Task: estimate the r2SCAN result for AgVCl₅ (space group P1̄).
Answer: bulk modulus B_0 16 GPa